Simulation summary

Calculations on S₆Ta₂V (space group No. 8) with r²SCAN+rVV10 yield a magnitude of the V quadrupole coupling constant of 4.69 MHz and a position of the highest-frequency peak in the vanadium NQR spectrum of 1.00 MHz.